Compound  Symmetry  Theory  Result
hexagonal NaLi3Hg2  P6/mmm, hexagonal  DFT-r2SCAN  volume of the conventional unit cell 129.4 Å³; number of formula units Z 1
TlSe  P63/mmc  DFT-PBE  volume of the conventional unit cell (4 atoms) 136.6 Å³
hexagonal Y2AlBN4  P-6m2, hexagonal  DFT-PBEsol  volume of the conventional unit cell (8 atoms) 111.9 Å³
NiIr2Cu3  Pmmm  DFT-r2SCAN  volume of the conventional unit cell 74.12 Å³; number of formula units Z 1